Hg impurity in 1000-nm-thick Ga21In15N36 with a doping concentration of 3 × 10¹⁶ cm⁻³ by VASP (HSE06 on PBE+U geometries) => open-circuit voltage 1.46 V